Calculated properties

## TaNbSi4 (F222)
r2SCAN+rVV10 results
cell volume V: 348.5 Å³
number of atoms in the cell: 24

## monoclinic HfSnS4 (Pc, no. 7)
PBEsol results
cell volume V (12 atoms): 238.0 Å³

## monoclinic RbLiMg3O4 (Cm, no. 8)
SevenNet-l3i5+D3(BJ) (machine-learned potential) results
cell volume V (18 atoms): 228.7 Å³

## cubic V3In (Pm-3n, no. 223)
LDA results
cell volume V: 114.5 Å³
number of formula units Z: 2
volume per atom: 14.31 Å³